DFT results

Within r2SCAN+rVV10, the (001) surface plane of In2ZnSeS3 [P2/m] (Se-terminated, with S beneath) is found to have a work of cleavage of 17.9 meV/Å^2 and an azimuthally averaged tensile surface stress of 0.2 N/m. MnP-type NiSi [Pnma] (-2% uniaxial strain along [001]) was studied in r²SCAN, where its first-shell Ni bond distance (max.) equals 2.651 Å and its average Poisson strain equals 0.616 %. Within r²SCAN, Ca2CuGa [P21/m] is found to have an absolute value of eQV_zz/h at the gallium nucleus of 13.0 MHz and a highest-frequency Ga NQR line of 6.51 MHz. La4AsO2 [I4/mmm] was studied in r2SCAN+rVV10, where its calculated band-gap energy equals 0.00 eV. Within r2SCAN + SOC, holes in niobium nickel arsenide (NbNiAs) [Pnma] (remark: The undoped crystal's own electrons and holes change the coefficient by 10 μV/K or more up to 10²¹ per cm³ at 300 K, up to 10²¹ at 600 K and up to 10²¹ at 900 K, and the second set's often at heavier doping and lower temperature too. Those values, of which some even have their sign reversed, hang on the overlap, and on giving electrons and holes the same relaxation time. r2SCAN can close a real gap. HSE06 gives these bands no gap) is found to have a maximum S²σ/τ at 300 K of 9.8 ×10¹⁰ W/(m K² s), a maximum S²σ/τ at 600 K of 15 ×10¹⁰ W/(m K² s) and a maximum S²σ/τ at 900 K of 7.0 ×10¹⁰ W/(m K² s). Within r²SCAN, the Hf-Re-Co compound Hf2ReCo3 [P63/mmc] is found to have a net spin moment of 0.00 μB per atom. The (331) surface of CuAt [F-43m] was studied in r2SCAN+rVV10, where its E_surf equals 0.20 J/m^2. CrPSe4 [C2/m] was studied in r2SCAN+rVV10, where its cell volume per atom equals 23.5 A^3/atom. zinc nickel plutonium oxide (ZnNiPuO6) [C2/c] was studied in r2SCAN+U, where its cell volume per atom equals 11.2 A^3/atom. Within r2SCAN+U, Cu2NiGeO4 [P2/m] is found to have an AFM–PM transition temperature TN of 22 K, a mean-field critical temperature of 38 K, a Curie-Weiss temperature θCW of -1.8 K, a magnon bandwidth W of 17 meV, a maximum spin wave speed c_max of 4.0 km/s and a spin-wave velocity along the slowest direction of 0.82 km/s. Within r²SCAN, barium rhodium fluoride (BaRhF5) [P212121] (at 600 K) is found to have a phonon frequency below which 50% of the heat is carried for a grain size of 100 nm of 43 cm⁻¹ and a phonon frequency below which 90% of the heat is carried for a grain size of 100 nm of 125 cm⁻¹. Within r2SCAN+rVV10, tetragonal ZnGeP2(110) on top of cubic GaP(110) (remark: not checked against measurements) is found to have a valence band offset (ZnGeP2 relative to GaP) of 0.13 eV and a conduction band offset (ZnGeP2 relative to GaP) of -0.24 eV.